| formula | space group | method | remark | density [g/cm³] | mean distance to the nearest neighbour [Å] | lattice constant a [Å] | lattice constant c [Å] | mean distance from the Cr site to its 16 nearest neighbours [Å] |
|---|---|---|---|---|---|---|---|---|
| Cu$_{3}$Cr$_{2}$Ge | P6$_{3}$/mmc | DFT-r2SCAN | not the ground state | 7.424 | 2.545 | 4.888 | 7.939 | 2.890 |